DFT results

* CdMgTe2 (Pmc21), Mg diffusing interstitially, ion charge: 2, path: the easiest: r2SCAN+rVV10 on a learned potential's paths migration energy barrier 0.42 eV